Computed values

Calculations on Na2InPb (Pmmm) with GGA-PBEsol yield a formation energy of -0.12 eV/atom.
Calculations on BaAlSiH (P3m1) (-1.6% uniaxial deformation along [0001]) with GW (G0W0@PBE) yield a computed smallest direct gap of 1.609 eV.
With HSE, we obtain for CuZnP (F-43m) a computed band gap of 0.70 eV.
Calculations on Ba2MgBr6 (P-62m) with r2SCAN+rVV10 yield a volume of 29.4 Å³/atom.
Calculations on cubic diamond (carbon) with GGA-PBEsol (remark: without LO-TO splitting) yield a highest zone-center phonon of 1310 cm-1. As measured, it has a highest zone-centre phonon of 1332 cm⁻¹ (diamond, single crystal, T2g, Raman).
Calculations on K3BP2 (Immm) with HSE yield a computed least direct gap of 2.59 eV.
Calculations on LiCdPdSn (F-43m) with PET-MAD-S 1.6 (machine-learned potential) yield a volume of 17.5 Å³/atom.
Calculations on Zn2InGaO5 (P63/mmc) (+3% biaxial strain parallel to (0001), zero out-of-plane strain) with GGA-PBEsol (remark: doubtful) yield a hole mass (harmonic mean over directions) of 2.971 m_e.